Simulation summary

| compound | symmetry | system | method | result |
|---|---|---|---|---|
| Ta6Te3S | Amm2 | uniaxial strain ∥ [010]: -1% | r2SCAN+D3(BJ) | longest distance from S to its first shell of neighbours 2.600 Å; mean transverse strain 0.334 % |
| SiSSe | P21/c | -1% uniaxial strain along [001] | HSE06+D3 | longest distance from S to its first shell of neighbours 2.134 Å; mean transverse strain 0.250 % |
| RaS2 | C2/c | +0.8% equibiaxial strain in (001) | HSE06 | longest distance from S to its first shell of neighbours 2.107 Å; strain normal to the (001) plane -0.750 % |
| BaAg2MnS4 | I222 | - | PBEsol | longest distance from S to its first shell of neighbours 2.691 Å |